- Sc8RuAg2 (C2/m): DFT (r2SCAN) shear modulus 36.3 GPa, Young's modulus 94.2 GPa, Poisson ratio 0.30, density 4.76 g/cm³, hydrostatic bulk modulus 78.3 GPa, universal anisotropy index 0.18
- C24H22Na2O12P4 (P-1), (110) surface, ending in H (out of H3C2PO) over 2 O, HO, half a plane of H, half a plane of H, HC, P, H2C2PO (out of H3C2PO) and C, from the bulk band edges: r2SCAN+rVV10 surface electron affinity 3.92 eV
- Ba2ZnAsN (P2_1/m), T = 600 K: r2SCAN+rVV10 frequency below which heat is carried in 100 nm grains (50%) 47 cm-1, frequency below which heat is carried in 100 nm grains (90%) 127 cm-1
- Sr2PdGe (Amm2), cell parameters taken from Ba2PdGe: DFT (r2SCAN) electron-phonon coupling constant λ 0.661, electrons' mean free path at 300 K 2.684 nm
- La3Ag2Zn2Si4 (Immm): DFT (r2SCAN) volume 21.2 Å³/atom
- MnNi/amorphous Al2O3 stack: r2SCAN with HSE06 band edges (remark: a learned potential made the glass; doubtful) hole barrier 3.823 eV
- Ba2ZnTeSe5 (Cmc2_1): r2SCAN+rVV10 non-polar reference's energy above the crystal 106 meV/atom
- double perovskite Y2CoMnO6: hybrid DFT (HSE06) theoretical least direct gap 3.04 eV